According to r2SCAN with spin–orbit coupling, conduction-band electrons in Mg2PdO4 (Cmmm) has a Seebeck coefficient α for a doping density of 1e+18/cm³ at 300 K of -625 uV/K, a Seebeck coefficient α for a doping density of 1e+19/cm³ at 300 K of -428 uV/K, a Seebeck coefficient α for a doping density of 1e+20/cm³ at 300 K of -236 uV/K and a Seebeck coefficient α for a doping density of 1e+21/cm³ at 300 K of -85 uV/K. At the r2SCAN with spin–orbit coupling level, electrons in ZrNiSi (Pnma) (remark: The undoped crystal's own electrons and holes change the coefficient by 10 μV/K or more up to 10²¹ per cm³ at 300 K, up to 10²¹ at 600 K and up to 10²¹ at 900 K, and the second set's often at heavier doping and lower temperature too. Those values hang on the overlap, and on giving electrons and holes the same relaxation time. HSE06 gives these bands no gap) shows a Seebeck coefficient α for a doping density of 1e+18/cm³ at 300 K of -42 uV/K, a Seebeck coefficient α for a doping density of 1e+19/cm³ at 300 K of -43 uV/K, a Seebeck coefficient α for a doping density of 1e+20/cm³ at 300 K of -48 uV/K and a Seebeck coefficient α for a doping density of 1e+21/cm³ at 300 K of -60 uV/K. At the r2SCAN with spin–orbit coupling level, mobile holes (h⁺) in wurtzite GeSi (P6_3mc) (remark: The undoped crystal's own electrons and holes change the coefficient by 10 μV/K or more up to 10¹⁸ per cm³ at 600 K and up to 10¹⁹ at 900 K, and the second set's often at heavier doping and lower temperature too. Those values, of which some even have their sign reversed, hang on the gap, and on giving electrons and holes the same relaxation time. r2SCAN usually makes a gap too narrow. HSE06 gives these bands a gap of 0.91 eV) shows a Seebeck coefficient α for a doping density of 1e+18/cm³ at 300 K of 343 uV/K, a Seebeck coefficient α for a doping density of 1e+19/cm³ at 300 K of 178 uV/K and a Seebeck coefficient α for a doping density of 1e+20/cm³ at 300 K of 78 uV/K. According to HSE06 with spin–orbit coupling, mobile holes (h⁺) in InSbS (C2/m) has a Seebeck coefficient α for a doping density of 1e+18/cm³ at 300 K of 470 uV/K, a Seebeck coefficient α for a doping density of 1e+19/cm³ at 300 K of 276 uV/K, a Seebeck coefficient α for a doping density of 1e+20/cm³ at 300 K of 110 uV/K and a Seebeck coefficient α for a doping density of 1e+21/cm³ at 300 K of 32 uV/K. At the HSE06 with spin–orbit coupling level, holes in Mg3Ta6O11 (P-3m1) shows a Seebeck coefficient α for a doping density of 1e+18/cm³ at 300 K of 554 uV/K, a Seebeck coefficient α for a doping density of 1e+19/cm³ at 300 K of 357 uV/K, a Seebeck coefficient α for a doping density of 1e+20/cm³ at 300 K of 175 uV/K and a Seebeck coefficient α for a doping density of 1e+21/cm³ at 300 K of 55 uV/K. At the r2SCAN with spin–orbit coupling level, mobile holes (h⁺) in thulium pentaphosphide (P2_1/m) (remark: The undoped crystal's own electrons and holes change the coefficient by 10 μV/K or more up to 10¹⁹ per cm³ at 600 K and up to 10²⁰ at 900 K, and the second set's often at heavier doping and lower temperature too. Those values, of which some even have their sign reversed, hang on the gap, and on giving electrons and holes the same relaxation time. r2SCAN usually makes a gap too narrow. In the DFT code and without spin-orbit coupling, HSE06 gives these bands a gap of 0.69 eV) shows a Seebeck coefficient α for a doping density of 1e+18/cm³ at 300 K of 445 uV/K, a Seebeck coefficient α for a doping density of 1e+19/cm³ at 300 K of 254 uV/K, a Seebeck coefficient α for a doping density of 1e+20/cm³ at 300 K of 99 uV/K and a Seebeck coefficient α for a doping density of 1e+21/cm³ at 300 K of 51 uV/K. According to r2SCAN+U with spin–orbit coupling, conduction-band electrons in AlWO4 (C2/m) has a Seebeck coefficient α for a doping density of 1e+18/cm³ at 300 K of -734 uV/K, a Seebeck coefficient α for a doping density of 1e+19/cm³ at 300 K of -536 uV/K, a Seebeck coefficient α for a doping density of 1e+20/cm³ at 300 K of -338 uV/K and a Seebeck coefficient α for a doping density of 1e+21/cm³ at 300 K of -144 uV/K. According to HSE06 with spin–orbit coupling, mobile holes (h⁺) in CaIn2P2 (R-3m) has a Seebeck coefficient α for a doping density of 1e+18/cm³ at 300 K of 367 uV/K, a Seebeck coefficient α for a doping density of 1e+19/cm³ at 300 K of 179 uV/K and a Seebeck coefficient α for a doping density of 1e+20/cm³ at 300 K of 51 uV/K.